Simulation summary

| crystal | symmetry | case | functional | calculated band gap E_g [eV] |
|---|---|---|---|---|
| CoNiZnGa5 | Pmn21 | - | r²SCAN+rVV10 | 0.0 |
| LiNb3Cl8 | Cmce | - | DFT-HSE06 | 1.4 |
| SiB4O8 | C2, no. 5 | - | DD-r²SCANH | 11.8 |
| K3Al2GaSb3H3 | Cm | - | r²SCANh | 2.2 |
| Ni3ZrGe2(10-10) | P6_3/mmc, no. 194 | 6.8 Å thick | DFT (LDA) | 0.0 |
| GaSbO4 | P1 | - | DFT-HSE06 | 2.1 |
| GdKTe2 | R-3m, no. 166 | - | DFT-r2SCAN | 1.4 |
| Ti5NbN6 | P-3m1 | - | r²SCAN+SOC | 0.0 |
| CsRbHgTe | F-43m | - | DD-r²SCANH | 3.0 |
| Li2AgGaSiS5 | P21 | - | DFT-HSE06 | 3.6 |
| PuScRb2S4 | P2/m, no. 10 | - | r²SCAN+rVV10 | 0.9 |
| AlYC(1 1 0) | Cmcm, no. 63 | 16.2 Å thick | r²SCAN+SOC | 0.0 |